Calculated properties

| formula | space group | method | result |
|---|---|---|---|
| Au6MgAl | Fm-3m | DFT-PBEsol | unit cell volume 533.3 Å³; number of formula units Z 4 |
| SnPbAuI7 | P1 | DFT (LDA) | unit cell volume (10 atoms) 352.1 Å³ |
| ScMgNiIn | F-43m | DFT-HSE06 | unit cell volume 277.3 Å³; number of formula units Z 4; volume per atom 17.33 Å³ |
| Fe2AgAl3 | P4/mmm | DFT-r2SCAN | unit cell volume 78.22 Å³; number of atoms in the cell 6 |
| HfTi2Au2NiAl3 | Amm2 | r2SCAN+rVV10 | unit cell volume (Z = 2) 291.7 Å³; volume per atom 16.21 Å³ |
| strontium carbide | P42/mnm | r2SCAN+rVV10 | volume of the unit cell (6 atoms) 121.8 Å³ |
| TbNbRu2 | P4/mmm | DFT-r2SCAN | unit-cell volume 70.52 Å³; number of atoms in the cell 4 |
| RbLi3S2 | C2/m | DFT (LDA) | conventional cell volume 459.5 Å³; number of formula units Z 4 |